[r2SCAN+rVV10] TaNb2W8 (C2/m): heat of formation = -0.1 eV atom⁻¹
[DFT-r2SCAN] MoRu₂Ge (P4/mmm, No. 123): heat of formation = -0.1 eV atom⁻¹
[DFT-r2SCAN] CrHf₆Si₂ (P-62m, No. 189): heat of formation = -0.4 eV atom⁻¹
[DFT-PBEsol] MgScMoO4 (Imma): heat of formation = -2.6 eV atom⁻¹
[BLYP] Zn₃PtMg₂ (R-3m, No. 166): heat of formation = -0.5 eV atom⁻¹
[r2SCAN+rVV10] C₁₆H₁₀N₄O₂ (P-1, No. 2): heat of formation = 0.0 eV atom⁻¹
[BEEF-vdW] BiSbTi4O11 (Cm): heat of formation = -2.6 eV atom⁻¹
[DFT-r2SCAN] FrNa2AsTe4 (I-42m): heat of formation = -0.6 eV atom⁻¹
[DFT-r2SCAN] CaMoO4 (P4/nbm): heat of formation = -2.8 eV atom⁻¹; vs measured: CaMoO4 (I41/a): formation enthalpy = -1541.4 kJ/mol, or -2.6626 eV/atom (single crystal, 298 K)
[DFT-r2SCAN] IrAgAsO₆ (P-31c, No. 163): heat of formation = -0.8 eV atom⁻¹
[DFT (LDA)] TaSnK₂O₆ (Fm-3m, No. 225): heat of formation = -2.4 eV atom⁻¹
[BEEF-vdW] CuPt₄ (R-3m, No. 166) (remark: doubtful: it includes the strain energy of another functional's geometry): heat of formation = 0.0 eV atom⁻¹
[DFT-r2SCAN] AuTi4S8 (F-43m): heat of formation = -1.3 eV atom⁻¹
[TM] Ni₅Ti (C2/m, No. 12) (remark: doubtful: it includes the strain energy of another functional's geometry): heat of formation = -0.3 eV atom⁻¹
[optB86b-vdW] Pd6AlIn (Fm-3m): heat of formation = -0.5 eV atom⁻¹
[DFT-r2SCAN] Cu4HfO4 (P4/mmm): heat of formation = -1.4 eV atom⁻¹